DFT results

- HfGaSb (space group P4/nmm): PBEsol average volume per atom 20.6 Å^3/atom
- CuAgCaSi₂ (space group I4̄m2), at 6 GPa: r²SCAN frequency of the lowest Γ-point optical mode (negative values denote imaginary frequencies) 119.5 cm-1
- C₁₁H₁₈CdO₁₀ (space group P1̄): r2SCAN+rVV10 occupation n_4d per Cd atom 10, occupied Cd 4d band center relative to the valence band maximum -6.83 eV, occupation n_1s per H atom 0.5, occupied H 1s band center relative to the valence band maximum -6.31 eV, occupation n_2p per C atom 2.5, occupied C 2p band center relative to the valence band maximum -5.30 eV
- AlIrRuHf (space group F4̄3m): WC E_f -0.92 eV per atom
- NpBa₃F₁₀ (space group Cmcm): r²SCAN E_f -4.16 eV per atom
- ordered Mg₀.₅Zn₀.₅Se (space group R3m): r2SCAN+rVV10 shifted to the HSE06 gap zero-frequency electronic refractive index 2.27, ε_∞ 5.17, 589 nm refractive index 2.40, zero-frequency electronic birefringence Δn(0) 0.020, optical birefringence at 589 nm 0.035, Abbe number 12
- InTa₃ (space group P4/mmm): PBEsol single-crystal elastic constant C13 126.6 GPa, single-crystal elastic constant C33 216.5 GPa, single-crystal elastic constant C44 103.5 GPa, Drude plasma energy ħω_p averaged over directions 3.763 eV, ħω_p,c 3.010 eV, direction-averaged ρλ 17.17 10⁻¹⁶ Ω m²
- Y₁₅LaO₂₄ (space group C2), holes in the valence band: HSE06 + spin-orbit coupling (remark: The holes are so heavy that they may hop rather than move in bands, which the calculation assumes) 600 K Seebeck coefficient when doped to 1e+18 carriers per cubic centimeter 790 μV K⁻¹, 600 K Seebeck coefficient when doped to 1e+19 carriers per cubic centimeter 592 μV K⁻¹, 600 K Seebeck coefficient when doped to 1e+20 carriers per cubic centimeter 394 μV K⁻¹, 600 K Seebeck coefficient when doped to 1e+21 carriers per cubic centimeter 198 μV K⁻¹